Calculated properties

| crystal | space group | method | result |
|---|---|---|---|
| Rb2Cd3Sn2S8 | P-1, triclinic | r²SCAN+rVV10 | shortest Sn–S bond length 2.39 Å; shortest Cd–S bond length 2.44 Å; shortest Rb–S bond length 3.46 Å |
| Li6Eu2P5 | I4/mmm, tetragonal | DFT-r2SCAN | shortest P–P bond length 2.22 Å; shortest Li–P bond length 2.44 Å; shortest Eu–P bond length 3.06 Å |